Q: What does r2SCAN+D3(BJ) give for a free-standing 2D crystal of Bi₄Sb₂SeTe₈ (space group Cm, #8) (1L nanosheet)?
A: The E_form is -0.17 eV atom⁻¹.